Computed values

## C6H8N10 in P2_1/c
DFT-HSE06 results
theoretical direct gap E_g^dir: 3.98 eV
theoretical SOC-corrected band gap: 3.86 eV

## In3Sb3Sc10 in P-62m, neutral indium vacancy (V_In), 32-atom simulation cell, with respect to the elemental phases
DFT-HSE06 results
remark: doubtful: it includes the strain energy of another functional's geometry
formation energy: 2.8 eV

## BaLi4N2 in I4_1/amd
DFT-r2SCAN results
mean Li Bader volume: 3.7 Å^3
mean Ba Bader volume: 29.1 Å^3
mean N Bader volume: 29.8 Å^3

## ClSV in I4_1md
a test of r2SCAN+rVV10's magnetic order (no splitting calculated) results
remark: not an altermagnet
average altermagnetic splitting ⟨ΔE⟩ from HSE06: 0.000 eV

## CuRb2S4V in Fddd, calculated at 600 K
r2SCAN+rVV10 results
cubic anharmonic force as a percentage of the harmonic force at classical thermal displacements: 28
% of heat-carrying phonon scattering from 4ph processes: 23
percentage contribution of tunneling to thermal conductivity: 26

## GeSbBr8 in C2, no spin
r2SCAN+rVV10 results
calculated density: 4.23 g/cm³
atomization energy per atom: 2.42 eV atom⁻¹

## Ni4Rh in I4/m
DFT-r2SCAN results
K_0: 225 GPa

## CdO4Sc2 in R3m
TM results
formation enthalpy: -2.8 eV atom⁻¹

## orthorhombic lithium indium disulfide
optB86b-vdW results
formation enthalpy: -1.0 eV atom⁻¹

## ordered Mg0.5Zn0.5Se in I-42d, substitutional nickel impurity at the magnesium site (Ni_Mg)
r2SCAN+rVV10 with HSE06 band edges results
ZPL (h⁺ capture at q = -1): 2.28 eV
reorganization energy for hole capture by the q = -1 defect: 0.23 eV
mean phonon energy of the q → q + 1 hole-capture transition with q = -1: 25 meV
lower limit of the Huang-Rhys parameter for hole capture at q = -1: 9.2
classical barrier for nonradiative hole capture in charge state -1: 4.51 eV
vertical emission energy for radiative hole capture by the -1 state: 2.04 eV

## AuGe3Y3 in C2/m
DFT-r2SCAN results
density of states at the Fermi level with spin-orbit coupling: 0.30 per eV per atom

## B6Ta3V2 in Cmmm
DFT-r2SCAN results
ħω_p (intraband, unscreened): 4.58 eV
smallest eigenvalue of the unscreened plasma frequency tensor: 4.37 eV
solar absorptance at zero transmittance: 42 %
visible light transmission (VLT) through a 10 nm film: 25 %
interband ε_2 averaged over 800–2500 nm: 37